Computed values

Compound & Space group & Theory & Result \\
\hline
Co$_{2}$Pt$_{3}$Zn & P4/mmm & r²SCAN & formation energy -0.28 eV/atom \\
CuInNiRh & F$\bar{4}$3m & r²SCAN & mean Bader basin volume (Ni) 12.5 Å³; mean Bader basin volume (Rh) 16.8 Å³; mean Bader basin volume (Cu) 11.8 Å³; mean Bader basin volume (In) 14.3 Å³ \\